DFT results

When Pr4O4Se3 [Amm2] is calculated with r2SCAN meta-GGA (remark: signs depend on the cell's orientation), the ionic contribution to the Pockels coefficient r51 is 4.15 pm/V, the ionic contribution to the Pockels coefficient r13 is 5.74 pm/V, the ionic contribution to the Pockels coefficient r33 is 0.75 pm/V, the ionic contribution to the Pockels coefficient r23 is -0.09 pm/V and the ionic contribution to the Pockels coefficient r42 is 0.08 pm/V.
We ran r2SCAN meta-GGA on SrCaSn2O6 [Pmn21] (remark: signs depend on the cell's orientation) and found that its ionic contribution to the Pockels coefficient r33 is -0.33 pm/V, its ionic contribution to the Pockels coefficient r51 is 0.41 pm/V, its ionic contribution to the Pockels coefficient r23 is 0.17 pm/V, its ionic contribution to the Pockels coefficient r42 is 0.11 pm/V and its ionic contribution to the Pockels coefficient r13 is 0.11 pm/V.
When ZnIn2SnO6 [R3] is calculated with r2SCAN meta-GGA (remark: signs depend on the cell's orientation), the ionic contribution to the Pockels coefficient r13 is -1.83 pm/V, the ionic contribution to the Pockels coefficient r33 is -2.00 pm/V, the ionic contribution to the Pockels coefficient r11 is -0.21 pm/V, the ionic contribution to the Pockels coefficient r51 is -0.21 pm/V, the ionic contribution to the Pockels coefficient r22 is -0.08 pm/V and the ionic contribution to the Pockels coefficient r41 is 0.14 pm/V.
We ran r2SCAN meta-GGA on Mg2HfSnO6 [R3] (remark: signs depend on the cell's orientation) and found that its ionic contribution to the Pockels coefficient r33 is 2.07 pm/V, its ionic contribution to the Pockels coefficient r13 is -1.70 pm/V, its ionic contribution to the Pockels coefficient r22 is -0.59 pm/V, its ionic contribution to the Pockels coefficient r11 is 0.27 pm/V, its ionic contribution to the Pockels coefficient r41 is 0.28 pm/V and its ionic contribution to the Pockels coefficient r51 is 0.22 pm/V.
We ran r2SCAN and r2SCAN+rVV10 on Tl3NbS4 [I-43m] (remark: signs depend on the cell's orientation) and found that its ionic contribution to the Pockels coefficient r41 is 0.23 pm/V.
We ran r2SCAN meta-GGA on Cu2SiSe2S [Cmc2_1] (remark: signs depend on the cell's orientation) and found that its ionic contribution to the Pockels coefficient r51 is 0.70 pm/V, its ionic contribution to the Pockels coefficient r42 is 0.65 pm/V, its ionic contribution to the Pockels coefficient r13 is 0.08 pm/V, its ionic contribution to the Pockels coefficient r33 is -0.62 pm/V and its ionic contribution to the Pockels coefficient r23 is 0.17 pm/V.
When Zn2TeSe [Cm] is calculated with r2SCAN and r2SCAN+rVV10 (remark: signs depend on the cell's orientation), the ionic contribution to the Pockels coefficient r11 is -0.09 pm/V, the ionic contribution to the Pockels coefficient r23 is 0.18 pm/V, the ionic contribution to the Pockels coefficient r42 is 0.15 pm/V, the ionic contribution to the Pockels coefficient r53 is 0.10 pm/V, the ionic contribution to the Pockels coefficient r31 is 0.09 pm/V and the ionic contribution to the Pockels coefficient r33 is 0.01 pm/V.
When CsHgBr3 [P3_121] is calculated with r2SCAN and r2SCAN+rVV10 (remark: signs depend on the cell's orientation), the ionic contribution to the Pockels coefficient r11 is -3.01 pm/V and the ionic contribution to the Pockels coefficient r41 is -1.19 pm/V.
We ran r2SCAN and r2SCAN+rVV10 on BaSb [P-6m2] (remark: signs depend on the cell's orientation) and found that its ionic contribution to the Pockels coefficient r22 is 0.13 pm/V.
We ran r2SCAN and r2SCAN+rVV10 on GaGeAsS [P3m1] (remark: signs depend on the cell's orientation) and found that its ionic contribution to the Pockels coefficient r33 is -0.72 pm/V, its ionic contribution to the Pockels coefficient r51 is -0.37 pm/V, its ionic contribution to the Pockels coefficient r13 is -0.04 pm/V and its ionic contribution to the Pockels coefficient r22 is 0.11 pm/V.
When La2ZnTi2O8 [P-4m2] is calculated with r2SCAN meta-GGA (remark: signs depend on the cell's orientation), the ionic contribution to the Pockels coefficient r13 is -0.87 pm/V and the ionic contribution to the Pockels coefficient r51 is -0.04 pm/V.
We ran r2SCAN meta-GGA on AlTa(PO4)2(SO4) [Cc] (remark: signs depend on the cell's orientation) and found that its ionic contribution to the Pockels coefficient r11 is -1.78 pm/V, its ionic contribution to the Pockels coefficient r33 is 1.03 pm/V, its ionic contribution to the Pockels coefficient r23 is -1.33 pm/V, its ionic contribution to the Pockels coefficient r13 is -0.52 pm/V, its ionic contribution to the Pockels coefficient r42 is -0.73 pm/V and its ionic contribution to the Pockels coefficient r21 is 0.46 pm/V.
We ran r2SCAN meta-GGA on ST12 germanium (remark: signs depend on the cell's orientation) and found that its ionic contribution to the Pockels coefficient r41 is -0.07 pm/V.
We ran r2SCAN meta-GGA on InGa2N3 [Cc] (remark: signs depend on the cell's orientation) and found that its ionic contribution to the Pockels coefficient r33 is -1.30 pm/V, its ionic contribution to the Pockels coefficient r11 is 0.99 pm/V, its ionic contribution to the Pockels coefficient r62 is -0.94 pm/V, its ionic contribution to the Pockels coefficient r21 is -0.92 pm/V, its ionic contribution to the Pockels coefficient r13 is 0.67 pm/V and its ionic contribution to the Pockels coefficient r51 is 0.64 pm/V.
When Zn2SiO4 (zinc orthosilicate) [I-42m] is calculated with r2SCAN meta-GGA (remark: signs depend on the cell's orientation), the ionic contribution to the Pockels coefficient r41 is 0.23 pm/V and the ionic contribution to the Pockels coefficient r63 is -0.14 pm/V.
When pharmacolite (CaHAsO4·2H2O) is calculated with r2SCAN and r2SCAN+rVV10 (remark: signs depend on the cell's orientation), the ionic contribution to the Pockels coefficient r33 is -1.04 pm/V, the ionic contribution to the Pockels coefficient r13 is 0.52 pm/V, the ionic contribution to the Pockels coefficient r51 is 0.45 pm/V, the ionic contribution to the Pockels coefficient r42 is -0.41 pm/V, the ionic contribution to the Pockels coefficient r62 is -0.44 pm/V and the ionic contribution to the Pockels coefficient r31 is 0.33 pm/V.
When verneite (Na2Ca3Al2F14) is calculated with r2SCAN meta-GGA (remark: signs depend on the cell's orientation), the ionic contribution to the Pockels coefficient r41 is 0.33 pm/V.
We ran r2SCAN meta-GGA on La2MgO2Se2 [P-4m2] (remark: signs depend on the cell's orientation) and found that its ionic contribution to the Pockels coefficient r51 is 0.13 pm/V and its ionic contribution to the Pockels coefficient r13 is 0.29 pm/V.
When ZnTe (zinc telluride) [P6_3mc] is calculated with r2SCAN and r2SCAN+rVV10 (remark: signs depend on the cell's orientation), the ionic contribution to the Pockels coefficient r33 is -0.16 pm/V, the ionic contribution to the Pockels coefficient r13 is 0.12 pm/V and the ionic contribution to the Pockels coefficient r51 is 0.10 pm/V.
We ran r2SCAN and r2SCAN+rVV10 on Ag2Ga2Te3Se [C2] (remark: signs depend on the cell's orientation) and found that its ionic contribution to the Pockels coefficient r32 is -0.50 pm/V, its ionic contribution to the Pockels coefficient r43 is -0.36 pm/V, its ionic contribution to the Pockels coefficient r12 is 0.54 pm/V, its ionic contribution to the Pockels coefficient r63 is -0.60 pm/V, its ionic contribution to the Pockels coefficient r61 is 0.10 pm/V and its ionic contribution to the Pockels coefficient r52 is -0.34 pm/V.
We ran r2SCAN meta-GGA on NaNiIO6 [P312] (remark: signs depend on the cell's orientation) and found that its ionic contribution to the Pockels coefficient r22 is 0.75 pm/V and its ionic contribution to the Pockels coefficient r41 is 0.05 pm/V.
We ran r2SCAN meta-GGA on LaZrF7 [P2_1] (remark: signs depend on the cell's orientation) and found that its ionic contribution to the Pockels coefficient r22 is -0.58 pm/V, its ionic contribution to the Pockels coefficient r32 is -0.30 pm/V, its ionic contribution to the Pockels coefficient r52 is -0.18 pm/V, its ionic contribution to the Pockels coefficient r43 is -0.19 pm/V, its ionic contribution to the Pockels coefficient r61 is -0.10 pm/V and its ionic contribution to the Pockels coefficient r63 is 0.01 pm/V.
When Li2TaNbO6 [R3] is calculated with r2SCAN meta-GGA (remark: signs depend on the cell's orientation), the ionic contribution to the Pockels coefficient r33 is 23.4 pm/V, the ionic contribution to the Pockels coefficient r51 is 13.7 pm/V, the ionic contribution to the Pockels coefficient r13 is 8.00 pm/V, the ionic contribution to the Pockels coefficient r22 is 3.90 pm/V, the ionic contribution to the Pockels coefficient r11 is -0.49 pm/V and the ionic contribution to the Pockels coefficient r41 is 0.01 pm/V.
We ran r2SCAN meta-GGA on Y3Bi5O12 [I-43m] (remark: signs depend on the cell's orientation) and found that its ionic contribution to the Pockels coefficient r41 is -1.32 pm/V.
When Cu2Ga2Se3S [C2] is calculated with r2SCAN meta-GGA (remark: signs depend on the cell's orientation), the ionic contribution to the Pockels coefficient r43 is -0.43 pm/V, the ionic contribution to the Pockels coefficient r32 is -0.43 pm/V, the ionic contribution to the Pockels coefficient r63 is -0.52 pm/V, the ionic contribution to the Pockels coefficient r12 is 0.62 pm/V, the ionic contribution to the Pockels coefficient r52 is -0.36 pm/V and the ionic contribution to the Pockels coefficient r41 is -0.32 pm/V.
When Ga2TeSe2 [Cc] is calculated with r2SCAN and r2SCAN+rVV10 (remark: signs depend on the cell's orientation), the ionic contribution to the Pockels coefficient r33 is 1.44 pm/V, the ionic contribution to the Pockels coefficient r13 is -2.16 pm/V, the ionic contribution to the Pockels coefficient r11 is 1.77 pm/V, the ionic contribution to the Pockels coefficient r51 is -0.43 pm/V, the ionic contribution to the Pockels coefficient r42 is -0.26 pm/V and the ionic contribution to the Pockels coefficient r23 is 0.04 pm/V.
We ran r2SCAN meta-GGA on Ca2ZnWN4 [Pmn2_1] (remark: signs depend on the cell's orientation) and found that its ionic contribution to the Pockels coefficient r33 is 1.05 pm/V, its ionic contribution to the Pockels coefficient r23 is -0.35 pm/V, its ionic contribution to the Pockels coefficient r42 is -0.02 pm/V, its ionic contribution to the Pockels coefficient r13 is -0.13 pm/V and its ionic contribution to the Pockels coefficient r51 is -0.06 pm/V.
When Cs2LiVO4 [Cmc2_1] is calculated with r2SCAN meta-GGA (remark: signs depend on the cell's orientation), the ionic contribution to the Pockels coefficient r13 is -2.30 pm/V, the ionic contribution to the Pockels coefficient r51 is -2.27 pm/V, the ionic contribution to the Pockels coefficient r33 is 2.28 pm/V, the ionic contribution to the Pockels coefficient r23 is 0.27 pm/V and the ionic contribution to the Pockels coefficient r42 is 0.19 pm/V.